compound  space group  theory  work of adhesion to MgO(001) by r2SCAN+rVV10 [J/m²]  energy of the interface with MgO(001) by r2SCAN+rVV10 [J/m²]  wetting ratio with MgO(001) by r2SCAN+rVV10
Ta₃SiN  Cmcm  r2SCAN+rVV10  0.66  2.48  0.18